compound & symmetry & case & functional & remark & result \\
\hline
C$_{14}$H$_{8}$Cu$_{2}$N$_{6}$O & C2/c & N-site vacancy (VN), site 8f at 0.13 0.18 0.13 & HSE06 & - & acceptor ionization energy (0/-) 0.93 eV; (0/-) level's depth below the conduction band minimum 0.91 eV \\
wurtzite CdS & - & Cd-site vacancy (VCd) & HSE06 & - & (4+/2+) level relative to the valence band maximum 0.07 eV; (4+/2+) level's depth below the conduction band minimum 2.16 eV; (2+/0) level relative to the valence band maximum 0.79 eV; (2+/0) level's depth below the conduction band minimum 1.44 eV; (0/2-) level relative to the valence band maximum 1.07 eV; (0/2-) level's depth below the conduction band minimum 1.16 eV \\
SnAu$_{3}$P$_{7}$ & P2$_{1}$/m & Si replacing P (SiP), site 4f at 0.17 0.08 0.83 & r2SCAN with HSE06 band edges & - & acceptor ionization energy (0/-) 0.02 eV; (0/-) level's depth below the conduction band minimum 0.46 eV \\
ScY$_{3}$O$_{6}$ & R-3 & Y-on-Sc antisite (YSc), site 3b at 0 0 0.5 & r2SCAN with HSE06 band edges & - & acceptor ionization energy (0/-) 5.75 eV; (0/-) level's depth below the conduction band minimum 0.47 eV; (-/2-) level relative to the valence band maximum 6.00 eV; (-/2-) level's depth below the conduction band minimum 0.21 eV \\
novgorodovaite (Ca$_{2}$(C$_{2}$O$_{4}$)Cl$_{2}$·2H$_{2}$O) & - & S replacing O (SO), site 8j at 0.11 0.32 0.99 & HSE06 & - & (2+/+) level relative to the valence band maximum 0.95 eV; (2+/+) level's depth below the conduction band minimum 4.30 eV; (+/0) level relative to the valence band maximum 1.20 eV; donor ionization energy (+/0) 4.05 eV \\
ordered Mg$_{0.125}$Zn$_{0.875}$Se & F-43m & Al replacing Zn (AlZn), site 24g at 0 0.25 0.25 & r2SCAN with HSE06 band edges & - & (+/0) level relative to the valence band maximum 2.47 eV; donor ionization energy (+/0) 0.02 eV \\
BeZnSe$_{2}$ & I-42d & Be interstitial ($\mathrm{Be_{i}}$) & HSE06 & - & (2+/0) level relative to the valence band maximum 2.44 eV; (2+/0) level's depth below the conduction band minimum 1.17 eV; acceptor ionization energy (0/-) 3.06 eV; (0/-) level's depth below the conduction band minimum 0.55 eV; (-/2-) level relative to the valence band maximum 3.09 eV; (-/2-) level's depth below the conduction band minimum 0.52 eV \\
Sr$_{4}$As$_{2}$O & I4/mmm & As-site vacancy (VAs) & r2SCAN+rVV10 with HSE06 band edges & further charges may be stable & (3+/2+) level relative to the valence band maximum 0.05 eV; (3+/2+) level's depth below the conduction band minimum 1.78 eV; (2+/+) level relative to the valence band maximum 0.91 eV; (2+/+) level's depth below the conduction band minimum 0.92 eV; donor ionization energy (+/0) 0.01 eV \\
DyLi$_{3}$Sb$_{2}$ & P-3m1 & Mg replacing Dy (MgDy) & HSE06 & 4f levels left out & acceptor ionization energy (0/-) 0.00 eV; (0/-) level's depth below the conduction band minimum 0.12 eV \\
CaP2O6 & Cc & interstitial Ca & r2SCAN with HSE06 band edges & further charges may be stable & (2+/0) level relative to the valence band maximum 4.53 eV; (2+/0) level's depth below the conduction band minimum 3.16 eV \\
beta-Ca2SiO4 & P21/c & interstitial O & HSE06 & further charges may be stable & (0/2-) level relative to the valence band maximum 3.03 eV; (0/2-) level's depth below the conduction band minimum 3.61 eV \\
Mg$_{2}$AsN$_{3}$ & Cmc2$_{1}$ & N-on-As antisite (NAs) & HSE06 & - & (-/2-) level relative to the valence band maximum 3.52 eV; (-/2-) level's depth below the conduction band minimum 0.59 eV \\
orthorhombic SiSe$_{2}$ & - & N replacing Se (NSe) & HSE06 & further charges may be stable & (+/0) level relative to the valence band maximum 0.32 eV; donor ionization energy (+/0) 2.38 eV; acceptor ionization energy (0/-) 0.71 eV; (0/-) level's depth below the conduction band minimum 1.99 eV \\
delafossite AgInO2 & R-3m & interstitial H & DD-RSH-CAM & - & (+/0) level relative to the valence band maximum 2.30 eV; donor ionization energy (+/0) 0.06 eV \\
MgSiO$_{3}$ perovskite & - & Li replacing Mg (LiMg) & DD-RSH-CAM & further charges may be stable & acceptor ionization energy (0/-) 2.17 eV; (0/-) level's depth below the conduction band minimum 7.71 eV \\
ordered Hg$_{0.25}$Cd$_{0.75}$Te & P-43m & Li replacing Cd (LiCd) & r2SCAN+rVV10 with HSE06 band edges & - & acceptor ionization energy (0/-) 0.04 eV; (0/-) level's depth below the conduction band minimum 1.08 eV \\